First-principles data

DFT-r2SCAN predicts that Be on Al's site next to Si on Al's site in wurtzite AlN (P63mc) has a lowest energy found at a separation of 4.37 Å relative to the nearest-neighbor pair (charge state 0) of 0.20 eV.
DFT-r2SCAN gives Al on the Y site complexed with Al on the Y site (Al(Y)–Al(Y)) in cubic Y2O3 a lowest energy found at a separation of 5.31 Å relative to the nearest-neighbor pair (charge state 0) of 0.48 eV and a lowest energy found at a separation of 5.35 Å relative to the nearest-neighbor pair (charge state 0) of 0.29 eV.
DFT-r2SCAN predicts that F on O's site next to Ti on Zr's site in monoclinic ZrO2 (P21/c) has a lowest energy found at a separation of 4.91 Å relative to the nearest-neighbor pair (charge state +1) of 0.06 eV and a lowest energy found at a separation of 5.02 Å relative to the nearest-neighbor pair (charge state +1) of 0.10 eV.
DFT-r2SCAN gives F on the O site complexed with the Zr vacancy (F(O)–V(Zr)) in ordered Hf0.5Zr0.5O2 (No. 7) (ordered mixed crystal) (remark: F_O–v_Zr can rearrange into a lower defect) a lowest energy found at a separation of 3.53 Å relative to the nearest-neighbor pair (charge state -3) of 0.90 eV, a lowest energy found at a separation of 3.69 Å relative to the nearest-neighbor pair (charge state -3) of 0.98 eV, a lowest energy found at a separation of 4.5 Å relative to the nearest-neighbor pair (charge state -3) of 0.90 eV, a lowest energy found at a separation of 4.75 Å relative to the nearest-neighbor pair (charge state -3) of 0.95 eV, a lowest energy found at a separation of 4.79 Å relative to the nearest-neighbor pair (charge state -3) of 0.92 eV and a lowest energy found at a separation of 4.82 Å relative to the nearest-neighbor pair (charge state -3) of 0.81 eV.